{"formula": "C13H7F4N", "sg": "P2_1, #4", "xc": "r2SCAN+rVV10", "⟨V_Bader⟩(C) [Å³]": 9.6, "⟨V_Bader⟩(H) [Å³]": 6.2, "⟨V_Bader⟩(N) [Å³]": 16.2, "⟨V_Bader⟩(F) [Å³]": 15.8}
{"formula": "ZrCa6O8", "sg": "Fm-3m, #225", "xc": "r2SCAN+rVV10", "mass density [g/cm^3]": 3.55, "signed distance to the hull of all other phases (positive above) [meV atom⁻¹]": 24, "cohesive energy of the solid [eV per atom]": 6.19}
{"formula": "Ag5Sn", "sg": "C2/m", "xc": "r2SCAN", "volume [Å^3/atom]": 18.2}
{"formula": "Na2InAlSeS3", "sg": "P1", "xc": "DD-PBE0", "calculated VBM–CBM gap [eV]": 4.14}
{"formula": "WSe2(0001) with a SrMg2Bi2(0001) overlayer", "xc": "r2SCAN+rVV10", "work of separation [J m-2]": 0.353, "closest atomic contact across the interface [angstrom]": 3.03, "interfacial dipole energy [eV]": 0.109}
{"formula": "Fe3Ba4Se10", "sg": "P2_1/c, #14", "xc": "r2SCAN", "Néel temperature [K]": 79, "mean-field ordering temperature [K]": 384, "T_CW [K]": 163, "spin-wave bandwidth [meV]": 84}
{"formula": "B1 CaPo", "xc": "G0W0 from r2SCAN, before the exciton", "one-shot GW bandgap before subtracting the exciton binding energy [eV]": 2.92}
{"formula": "Ba3Sr3Mn4Cr2O18", "sg": "P321", "xc": "r2SCAN, with faces that a learned potential relaxed and DFT didn't", "nanoparticle formation energy ΔE_f at a size of 5 nm, using slab models relaxed only with a machine-learned interatomic potential [eV per atom]": -2.498}